Simulation summary

Q: What does revTPSS give for Na2CaMnP2O8 (P-3m1)?
A: The maximum spin magnetic moment on a single atom is 4.476 μB.